crystal & space group & method & heat of formation [eV atom⁻¹] \\
\hline
As12 Ga4 K3 Mn12 Na4 Te4 & P-3m1 & r²SCAN & -0.6 \\